| Compound | Space group | System | Functional | Result |
|---|---|---|---|---|
| Ba2MoO5 | P1 | - | r2SCAN | volume 19.4 Å³/atom |
| PrIr4B4 | P42/n | - | r2SCAN | interband ε2 (0.5 eV) 46; interband ε2 (0.75 eV) 31; interband ε2 (1 eV) 19; interband ε2 (1.25 eV) 20; interband ε2 (1.5 eV) 18; interband ε2 (2 eV) 20 |
| Ca2MgAs2 | Cmc21 | - | HSE06 | calculated band gap 1.90 eV |
| sodium lutetium sulfide | R-3m | holes | HSE06 + SOC | Seebeck coefficient at 600 K (doping 1e+18 per cm³) 629 μV/K; Seebeck coefficient at 600 K (doping 1e+19 per cm³) 432 μV/K; Seebeck coefficient at 600 K (doping 1e+20 per cm³) 250 μV/K; Seebeck coefficient at 600 K (doping 1e+21 per cm³) 119 μV/K |
| KNa2Pb3Mg3In3Se12 | Imma | - | r2SCAN, of the electrons alone, at long wavelengths | refractive index 3.438; birefringence 0.314 |
| cubic AlAs(100) deposited on chalcopyrite MgGeP2(001), fit 2 | - | - | r2SCAN+rVV10 | shortest distance across 2.38 Å |
| C14H11ClN2O4S | P21 | - | r2SCAN+rVV10 | mean Bader basin volume (C) 10.0 Å³; mean Bader basin volume (H) 4.8 Å³; mean Bader basin volume (O) 17.6 Å³; mean Bader basin volume (N) 14.8 Å³; mean Bader basin volume (S) 5.5 Å³; mean Bader basin volume (Cl) 28.7 Å³ |
| Pt4NiCu5 | P4/mmm | lattice parameters set to Pt4AuCu5 values | PBEsol | calculated band gap 0.00 eV |
| In6GaAs7 | R3 | - | SevenNet-l3i5+D3(BJ) (machine-learned potential) | formation energy -0.19 eV/atom |
| Mg2Hg | Pnma | - | r2SCAN | elastic constant (C44) 26.8 GPa; elastic constant (C55) 11.6 GPa; elastic constant (C66) 26.0 GPa |
| cubic SrF2(110) deposited on tetragonal ZnSnAs2(110) | - | - | r2SCAN+rVV10 | work of separation 0.654 J/m²; shortest distance across 2.16 Å; interface dipole -1.95 eV |
| LiP3 | P21/m | - | r2SCAN+rVV10 | calculated band gap 0.86 eV |
| Zr4MgSn | I422 | - | PET-OMat-S (machine-learned potential) | lowest optical phonon at the zone centre (negative if imaginary) 12.71 cm⁻¹ |
| TlHfPS5 | P-1 | - | r2SCAN+rVV10 | elastic constant (C24) 0.3 GPa; elastic constant (C25) -0.6 GPa; elastic constant (C26) -1.2 GPa; elastic constant (C34) 4.9 GPa; elastic constant (C35) 2.9 GPa; elastic constant (C36) -2.6 GPa |
| Hf5VN6 | C2/m | - | r2SCAN | bulk modulus 268 GPa |
| Cu2Te3 | R-3m | - | r2SCAN+rVV10 | shear modulus 15.9 GPa; Young's modulus 44.1 GPa; Poisson ratio 0.39; density 7.66 g/cm³; hydrostatic bulk modulus 65.1 GPa; universal anisotropy index 3.7 |